First-principles data

## (HfO2)0.54(TiO2)0.24(ZrO2)0.22 glass
r2SCAN+rVV10 results
remark: a learned potential made the glass
mass density ρm: 7.438 g/cc
Young's modulus E: 148.836 GPa
⟨CN_cation⟩: 6.420
average bond length d_avg: 2.086 angstrom
E_form: -3.615 eV per atom

## YScSe2 [R3m]
r2SCAN results
mass per unit volume: 5.43 g/cc
E_hull (compound itself excluded from the hull): 11 meV atom⁻¹
cohesive energy: 5.21 eV per atom
total DOS at the Fermi energy: 0.25 per eV per atom

## MoAu [Cmme]
PBEsol results
mass per unit volume: 15.04 g/cc
mean NN distance: 2.698 angstrom
cell parameter a: 3.257 angstrom
length of lattice vector b: 4.368 angstrom
c-axis length: 9.093 angstrom
⟨d⟩ from the Mo site to its 12 NNs: 2.855 angstrom

## BaIn2ZrSe6 [P-1]
r2SCAN results
mass per unit volume: 5.00 g/cc
E_hull (compound itself excluded from the hull): 43 meV atom⁻¹